Compound; Symmetry; System; Theory; Remark; Result
tetragonal CdSiN2; No. 122; at 20 GPa; DFT (r2SCAN); without LO-TO splitting; top zone-centre optical mode 1011 1/cm
hexagonal La4MnOS6 (10-10) surface; No. 186; terminated by half a layer of Mn, with S beneath; DFT (r2SCAN); -; out-of-plane displacement of outer manganese atoms (positive away from the slab centre) -0.43 Å
orthorhombic NiSiN2; No. 33; -; DFT (r2SCAN); -; formation energy -0.64 eV per atom
hexagonal Zr5NiPb3; No. 193; -; DFT (r2SCAN); -; "average Bader volume of Zr 16.9 Å3; average Bader volume of Ni 19.2 Å3; average Bader volume of Pb 30.8 Å3"
rhombohedral Mg2AlBiO6; No. 146; -; M11-L; doubtful; directionally averaged hole effective mass (harmonic mean) 2.677 m0
tetragonal TiTa2Mo; No. 123; -; DFT (r2SCAN); -; formation energy -0.06 eV per atom
hexagonal Pt2Ga; No. 194; -; DFT (r2SCAN); -; "ε′(633 nm) 1.5; imaginary permittivity ε″ at 633 nm 24"
tetragonal Ir4PdIn5; No. 123; -; DFT (r2SCAN); -; "free-carrier plasma frequency 5.69 eV; rms Fermi velocity ⟨v_F²⟩^(1/2) 8.17 ×10⁵ m/s; interconnect figure of merit ρλ 14.5 ×10⁻¹⁶ Ω m²; minimum plasma frequency 5.39 eV; largest principal plasma frequency 6.26 eV; ρλ along the most favorable axis 12.9 ×10⁻¹⁶ Ω m²"
monoclinic Ba3As2P4O16; No. 15; Se_As; hybrid DFT (HSE06); -; "trap level Et − Ev (1-/1+) 2.67 eV; trap depth Ec − Et (1-/1+) 3.50 eV"
CoSb2S2O4F12; P-1; -; hybrid DFT (HSE06); -; calculated band gap 4.38 eV
cubic TiMnIrGe (100) surface; No. 216; terminated by half a layer of MnIr, with TiGe beneath, from the bulk band edges; hybrid DFT (HSE06); -; surface EA 2.41 eV
FeCo4Pt6Cu; Pmm2; -; EAM (force field); -; volume 12.9 Å^3/atom
cubic CrIn12; No. 204; -; DFT (PBEsol); not the ground state; lowest optical-branch frequency at the BZ center (negative for an imaginary mode) 45.61 1/cm
Ba4CaSe5; R-3m; -; r2SCAN+rVV10; -; "modulus of elasticity in shear 24.7 GPa; elastic modulus (E) 62.1 GPa; Poisson's coefficient ν 0.26; mass density 4.82 g/cc; K 42.6 GPa; AU 0.96"
amorphous Si0.4N0.4O0.2; -; Au_Si; hybrid DFT (HSE06); "this method failed its lab check in oxides; a learned potential made the glass"; site-to-site standard deviation of the ε(-1/-2) transition level relative to the valence band maximum 0.51 eV
monoclinic Bi14O20(SO4); No. 8; -; DFT (r2SCAN); -; "calculated smallest direct gap 3.29 eV; calculated band gap including spin-orbit coupling 2.90 eV"